alpha-Zn3V2O8, temperature: 300 by Boltzmann equation in the hybrid HSE06 -> orientationally averaged κph at room temperature from the BTE with HSE06 force constants 2.52 W m⁻¹ K⁻¹, lowest principal lattice thermal conductivity (LTC) at room temperature from an HSE06 phonon BTE calculation 2.11 W m⁻¹ K⁻¹, ratio of κL along the most conductive direction to that along the least conductive at room temperature (Boltzmann transport, HSE06) 1.41, HSE06-BTE average phonon linewidth normalized by frequency at room temperature 5.07 %, relative coherence contribution to the lattice thermal conductivity at room temperature (BTE, HSE06) 23.45 %
Li3PaGe2Se6 (space group C2/m) by DFT (r2SCAN) -> 6d orbital population per Pa atom (occupied states) 2.8, 5f orbital population per Pa atom (occupied states) 1.6, centroid of the occupied Pa 5f PDOS (E_VBM = 0) -1.54 eV, 4s orbital population per Ge atom (occupied states) 1.9, centroid of the occupied Ge 4s PDOS (E_VBM = 0) -6.35 eV, 4p orbital population per Ge atom (occupied states) 1.8
Sc8FeGa2 (space group C2/m, No. 12) by DFT (r2SCAN) -> N(EF) 0.64 per eV per atom
Mn11Pd21 (space group P4/mmm, No. 123), calculated at 300 K by DFT (r2SCAN) -> third-order force as a percentage of the second-order force for classical thermal displacements 19, 100 × τ_4ph⁻¹/τ_total⁻¹ for heat-carrying modes 7
LiBa2ReN4 (space group P21/m), Li vacancy by hybrid DFT (HSE06) (remark: further charges may be stable) -> acceptor ionization energy (-/0) 0.54 eV, (-/0) defect level below the bottom of the conduction band 2.28 eV
leonardsenite (MgAlF5·2H2O) by DFT (r2SCAN) -> elastic modulus c44 48.2 GPa, elastic modulus c55 45.6 GPa, elastic modulus c66 52.4 GPa
RbN3(112)/Sm2O2Te(103) by r2SCAN+rVV10 with HSE06 band edges (remark: 4f levels left out) -> barrier height for holes going from RbN3 to Sm2O2Te -2.88 eV, barrier height for electrons going from Sm2O2Te to RbN3 0.66 eV
KSb2Se4 (space group P-1, No. 2), (1 0 -1) surface plane, top layer K, then Se, from the bulk band edges by r2SCAN+rVV10 -> surface electron affinity 2.99 eV
SrGaTeO5 (space group C2/c, No. 15), (0 0 1) surface plane, top layer half a plane of Te, then O by DFT (r2SCAN) -> directionally averaged tensile surface stress -0.6 N/m
NiSnS (space group P213, No. 198) by DFT (r2SCAN) -> EFG Vzz (S) -0.53 ×10²¹ V/m², EFG asymmetry parameter η at the S site 0.00, S NQCC (absolute value) 0.892 MHz, maximum sulfur nuclear quadrupole resonance (NQR) frequency 0.446 MHz
K2GeSe2S (space group C2/m, No. 12) by r2SCAN+rVV10 shifted to the HSE06 gap -> RI (long-wavelength limit) 2.04, high-frequency dielectric constant 4.18, real part of the complex refractive index at 589 nm 2.13, long-wavelength birefringence 0.187, birefringence value (Δn) at λ = 589 nm 0.225, constringence 15
LaBiO4 (space group P21/c, No. 14), fluorine substitutional on oxygen (site 4 of 4), 1 of 16 replaced by r2SCAN+D4 -> substitution energy -1.52 eV
La4IrSb (space group P21/m, No. 11) by DFT (r2SCAN) -> unscreened plasma frequency 1.60 eV, √⟨v_F²⟩ 1.99 ×10⁵ m/s, figure of merit ρ0λ 41.0 ×10⁻¹⁶ Ω m², minimum plasma energy ħω_p 1.33 eV, largest principal value of ωp 1.73 eV, best-axis ρλ 35.6 ×10⁻¹⁶ Ω m²
CuScOSe (space group P4/nmm, No. 129) by r2SCAN shifted to the HSE06 gap -> RI at 589 nm (polarization ⊥ c) 3.18, n (E ∥ c, λ = 589 nm) 3.08
Pd2CuAu (space group R-3m, No. 166) by DFT (r2SCAN) -> real part of the dielectric function at 633 nm -11, imaginary part of the dielectric function at 633 nm 19
AlBiO3 (space group C2/m, No. 12), biaxially strained by +2% in the (001) plane by hybrid DFT (HSE06) -> calculated lowest direct bandgap 4.199 eV, median optical transition energy 7.822 eV